First-principles data

When HfNb3Ti2 (P-1, triclinic) is calculated with r2SCAN, the nearest-neighbour spacing d(Nb–Nb) is 2.70 Å, the Ti–Nb nearest-neighbor distance is 2.75 Å and the Hf–Nb nearest-neighbor distance is 2.90 Å.
When Ga4Rh5Sr2 (Fmmm, orthorhombic) is calculated with r2SCAN, the Rh–Ga nearest-neighbor distance is 2.42 Å and the Sr–Ga nearest-neighbor distance is 3.34 Å.
We ran r2SCAN+rVV10 on C4H6CdClN3O3S (P-1, triclinic) and found that its C–H nearest-neighbor distance is 1.08 Å, its C–N nearest-neighbor distance is 1.31 Å, its O–S nearest-neighbor distance is 1.46 Å, its Cd–N nearest-neighbor distance is 2.30 Å and its Cd–Cl nearest-neighbor distance is 2.60 Å.
When Cu2MnO6Pa (P1, triclinic) is calculated with r2SCAN+U, the Mn–O nearest-neighbor distance is 1.89 Å, the Cu–O nearest-neighbor distance is 1.91 Å and the Pa–O nearest-neighbor distance is 2.12 Å.
When Na2YAcS4 (P2/m) is calculated with r2SCAN+rVV10, the Y–S nearest-neighbor distance is 2.77 Å, the Na–S nearest-neighbor distance is 2.89 Å and the Ac–S nearest-neighbor distance is 2.94 Å.
When Na4PuO4(OH)3·2H2O (P-1, triclinic) is calculated with r2SCAN, the O–H nearest-neighbor distance is 0.97 Å, the Pu–O nearest-neighbor distance is 1.87 Å and the Na–O nearest-neighbor distance is 2.31 Å.
When Br5Cs2In (I4mm, tetragonal) is calculated with r2SCAN+rVV10, the In–Br nearest-neighbor distance is 2.53 Å and the Cs–Br nearest-neighbor distance is 3.76 Å.
We ran r2SCAN on MnNi4Zn3 (R-3m) and found that its Ni–Zn nearest-neighbor distance is 2.46 Å and its Mn–Ni nearest-neighbor distance is 2.49 Å.